formula & method & remark & result \\
\hline
hexagonal MoTe2(0001)/cubic BeS(111)B & r2SCAN+rVV10 & - & work of separation (WoS) 0.33 J m-2; shortest distance across the interface 3.05 angstrom; interface dipole potential -1.09 eV \\
tetragonal FePt(100)/PuBr3-type DyCl3(010) & r2SCAN+rVV10 & this method failed a lab check: work of separation & work of separation (WoS) 0.317 J m-2 \\
hexagonal CuAlO2(11-20)/foordite SnNb2O6(100) & r2SCAN+rVV10 & - & work of separation (WoS) 0.501 J m-2; shortest distance across the interface 1.93 angstrom; interface dipole potential 0.685 eV \\
Pnma YF3(010) on Imma Zn2SnO4(100) [spinel (110)] & r2SCAN+rVV10 & - & work of separation (WoS) 0.833 J m-2; shortest distance across the interface 1.97 angstrom; interface dipole potential 0.284 eV \\